DFT results

formula; symmetry; method; result
platinum germanide (PtGe₂); Fm-3m; r²SCAN; "conventional cell volume 217.9 Å³; number of atoms in the cell 12"
GeSb₂O₅; Cmc2₁; PBE0; "conventional cell volume 471.4 Å³; number of atoms in the cell 32"
cadmium scandium oxide (CdSc₂O₄); Fd-3m; r²SCAN; conventional cell volume (56 atoms) 728.6 Å³
intermetallic Zr₂PdIn; P4/mmm; r²SCAN+D3(BJ); "conventional cell volume 78.79 Å³; number of formula units Z 1"
SnZr₃STe₇; P3m1; r²SCAN+rVV10; "conventional cell volume (Z = 1) 365.6 Å³; volume per atom 30.47 Å³"
Hf2ZrIn3; Cmmm; HISS; "conventional cell volume 257.7 Å³; number of formula units Z 2; volume per atom 21.47 Å³"
lithium lanthanum manganese telluride (LiLaMnTe₃); P6₃22; r²SCAN; "conventional cell volume 361.0 Å³; number of atoms in the cell 12"
intermetallic FeNi₅Al₂; I4/mmm; EAM (force field); "conventional cell volume 196.4 Å³; number of formula units Z 2"
sodium bismuth hafnium oxide (NaBiHf₂O₆); Fm-3m; MACE-MPA-0 (machine-learned potential); conventional cell volume (40 atoms) 553.7 Å³
calcium ruthenium rhodium silicide (CaRuRh₂Si₂); Imma; r²SCAN; conventional cell volume (Z = 4) 382.3 Å³
CrReO4; P2/c; r²SCAN+U; "conventional cell volume (Z = 2) 120.5 Å³; volume per atom 10.04 Å³"
Na₂CaTa₂Nb₂O₈; Amm2; HSE06; "conventional cell volume 347.7 Å³; number of atoms in the cell 30; volume per atom 11.59 Å³"